Computed values

At the SevenNet-0 (machine-learned potential) level, the sodium actinium lutetium selenide Na2AcLuSe4 (P2/m) shows a unit cell volume of 225.3 Å³ and a number of atoms in the cell of 8.

According to MACE-MPA-0 (machine-learned potential), the cesium copper fluoride Cs2CuF4 (I4/mmm) has a unit cell volume (Z = 2) of 279.4 Å³.

At the rVV10 level, HCoO2 (Cmc21) shows a unit cell volume of 132.0 Å³ and a number of formula units Z of 4.

At the OFR2 level, ScHfO2 (P63/mmc) shows a unit cell volume (8 atoms) of 89.44 Å³.

At the r2SCAN level, the Mg-Cr-Pd compound MgCrPd6 (P4/mmm) shows a unit cell volume of 119.6 Å³ and a number of formula units Z of 1.

According to r2SCAN+rVV10, the tantalum bismuth oxide Ta2Bi2O (P-1) has a unit cell volume of 916.8 Å³, a number of formula units Z of 8 and a volume per atom of 22.92 Å³.

According to PBEsol, the tantalum vanadium silicide Ta2V3Si (P63/mmc) has a unit cell volume (Z = 2) of 171.3 Å³.

According to HSEsol, Ga16Mg8Te16Se15S (P1) has a unit cell volume of 1569 Å³ and a number of formula units Z of 1.